DFT results

| compound | symmetry | case | method | remark | result |
|---|---|---|---|---|---|
| Ca2AgHgF8 | P-1, No. 2 | - | hybrid DFT (HSE06) | - | calculated least direct gap 3.09 eV; calculated band gap with spin-orbit coupling 3.03 eV |
| R-3m KNdS2(10-14) on Fm-3m SrO(100) | - | - | r2SCAN+rVV10 | - | work of separation 0.567 J/m²; shortest distance across 2.33 Å; interface dipole 1.38 eV |
| LaInBr | R-3m | - | r2SCAN+rVV10 | - | energy above hull 51 meV/atom; cohesive energy 4.18 eV/atom; density 5.75 g/cm³ |
| C15H14BrMnN2O3S | P-1, No. 2 | - | r2SCAN+rVV10 shifted to the HSE06 gap | - | onset of direct absorption at 1 per μm 3.69 eV; calculated onset above band gap 0.04 eV; onset of direct absorption at 10 per μm 3.95 eV; direct absorption at 589 nm 0.00 per μm; efficiency of an ideal solar cell 0.5 μm thick by direct absorption 0.6 % |
| Ba3Rh4Zn4 | I-43m | - | DFT (r2SCAN) | - | field gradient Vzz (Ba) -10.7 ×10²¹ V/m²; field gradient's asymmetry (Ba) 0.00; quadrupole coupling size (Ba) 61.2 MHz; highest NQR line (Ba) 30.6 MHz; field gradient Vzz (Rh) -9.22 ×10²¹ V/m²; field gradient's asymmetry (Rh) 0.00 |
| Ti2Cu3Ag3 | P21/m, No. 11 | 2 + 2 superlattice | DFT (r2SCAN) | - | formation energy 0.1 eV per atom |
| W3Nb | Pmm2 | - | SevenNet-0 (machine-learned potential) | - | bulk modulus 289 GPa |
| Y2RhIr3Ga4 | P-4m2 | - | DFT (r2SCAN) | - | field gradient's asymmetry (Y) 1; field gradient Vzz (Rh) 11.0 ×10²¹ V/m²; field gradient's asymmetry (Rh) 0.00 |
| V3Ir2Pt3 | Immm, No. 71 | - | DFT (r2SCAN) | - | sizes of spin moments (with spin-orbit coupling, Ir) 0.12 μB; net spin moment (with spin-orbit coupling) 0.65 μB per formula unit |
| LiScS2 | R-3m, No. 166 | - | DFT (r2SCAN) | - | bulk modulus 59 GPa |
| Mg4V2O9 | P-3c1, No. 165 | - | DFT (r2SCAN) | - | mean on site force constant (Mg) 171 N/m; mean on site force constant (V) 473 N/m; mean on site force constant (O) 227 N/m |
| ordered Ga0.75Al0.25As | Amm2, No. 38 | - | DFT (r2SCAN) | - | density 4.881 g/cm³; mean distance to the nearest neighbour 2.454 Å; lattice constant a 4.013 Å; lattice constant b 8.020 Å; lattice constant c 11.33 Å; mean distance from As to its 4 nearest neighbours 2.455 Å |
| alpha-bismuth triborate | C2, No. 5 | - | DFT (r2SCAN) | - | strongest infrared line 1388 cm-1; strongest infrared line's intensity 2759 km/mol; total infrared intensity 10564 km/mol; highest polar longitudinal frequency 1526 cm-1 |
| Cu2GeS3 (010) (Cc) covered by NdHg (110) (Pm-3m) | - | - | r2SCAN+rVV10 with HSE06 band edges | this method failed a lab check: a barrier's change between two metals on one substrate; 4f levels left out | electron barrier 0.22 eV; hole barrier 1.01 eV |
| TiCu2 | Cmcm | (010) surface, 9.0 Å film | DFT (LDA) | doubtful: it includes the strain energy of another functional's geometry | surface energy 2.0 J/m² |
| rutile titanium dioxide | - | Ti-site vacancy paired with a F dopant on an O site | hybrid DFT (HSE06) | sensitive to the host's soft mode; F_O–v_Ti can rearrange into a lower defect | metastable transition level above valence band (-1/-2) 1.34 eV; metastable transition level below conduction band (-1/-2) 2.04 eV; metastable transition level above valence band (-2/-3) 0.28 eV; metastable transition level below conduction band (-2/-3) 3.11 eV |